Calculated properties

At the r²SCAN + SOC level, rhombohedral Bi6GeSe10 in R-3m (remark: The undoped crystal's own electrons and holes change the coefficient by 10 μV/K or more up to 10¹⁸ per cm³ at 300 K, up to 10¹⁹ at 600 K and up to 10²⁰ at 900 K, and the second set's often at heavier doping and lower temperature too. Those values, of which some even have their sign reversed, hang on the gap, and on giving electrons and holes the same relaxation time. r2SCAN usually makes a gap too narrow. HSE06 gives these bands a gap of 0.18 eV) shows an undoped electrical conductivity over relaxation time at 300 K of 0.099 ×10¹⁸ per Ω m s, an undoped electrical conductivity over relaxation time at 600 K of 0.69 ×10¹⁸ per Ω m s and an undoped electrical conductivity over relaxation time at 900 K of 1.9 ×10¹⁸ per Ω m s.